Calculated properties

Formula & Symmetry & Case & Theory & Remark & Result \\
\hline
InAl₂BSb₄ & R3m & - & vdW-DF3-opt2 & doubtful: it includes the strain energy of another functional's geometry & heat of formation 0.15 eV per atom \\
strontium magnesium tin germanide (SrMg₂SnGe) & P4/mmm & (2,2) superlattice & PBEsol & - & mean density of states in a window of roughly ±0.4 eV centred on E_F 0.354 states/eV per atom \\
K₂Zn₃SiAs₄ & C222 & - & r2SCAN & - & heat of formation -0.45 eV per atom \\
copper cobalt oxide (Cu₂CoO₄) & Fd3̄m & - & r²SCAN+U & - & volume magnetization μ_0M 0.17 T; Fermi-level spin polarization 12 % \\
ordered NbAs₀.₅P₀.₅ & Imm2 & - & r2SCAN & - & average Bader volume per Nb atom 14.5 Å^3; average Bader volume per As atom 19.6 Å^3; average Bader volume per P atom 18.5 Å^3 \\
Li₂MgN₂H₂ & Pbcn & - & r²SCAN shifted to the HSE06 gap & - & refractive index at 589 nm for light polarized along a 1.85; refractive index along the b axis at 589 nm 1.79; refractive index for 589 nm light polarised parallel to the c-axis 1.87 \\
LuCuS2 & P3m1 & at 600 K & r2SCAN & - & phonon thermal conductivity (κ_ph) 2.4 W/m-K; lattice contribution to thermal conductivity in the isotopically pure limit 2.4 W/m-K; polycrystalline lattice thermal conductivity (100 nm grain size) 1.6 W/m-K; thermal diffusivity due to phonons 1.2 mm²/s; constant-volume heat capacity 2.09 MJ/(m³ K); heat-capacity-weighted anharmonic phonon linewidth as a percentage of frequency 7.8 \\
intermetallic TiCr & P6₃/mmc & - & r2SCAN & - & EFG V_zz (Cr) 1.86 ×10²¹ V/m²; asymmetry parameter of the electric field gradient at Cr 0.48; Cr quadrupolar coupling constant C_Q (absolute value) 6.73 MHz; highest NQR transition frequency for Cr 3.49 MHz \\
Al₂O₃(0001) (R3̄c) with a BaTiF₆(112̄0) (R3̄m) overlayer & - & - & r²SCAN+rVV10 with HSE06 band edges & - & hole barrier from BaTiF₆ into Al₂O₃ -2.09 eV; electron barrier from Al₂O₃ into BaTiF₆ -3.65 eV \\
lautite (CuAsS) & - & - & r²SCAN+rVV10 & - & incompressibility 80 GPa \\
interface between Hf₃Si₂ and AlSb(001) & - & - & r²SCAN with HSE06 band edges & this method failed a lab check: a barrier's change between two contacts on one III–V crystal; this method failed a lab check: a barrier's change between two nitrides or other such compounds on Si or Ge & n-type Schottky barrier height 0.632 eV; p-type Schottky barrier height 0.939 eV \\
In3Ga2AlSb6 & P3m1 & - & PBEsol & - & lowest zone-center optical phonon frequency (negative if imaginary) 24.00 1/cm; orientation-averaged phonon thermal conductivity at room temperature 7.628 W/m-K; lattice contribution to the thermal conductivity normal to the c axis at room temperature 8.905 W/m-K; average lattice thermal conductivity of the isotopically pure crystal at room temperature 7.689 W/m-K \\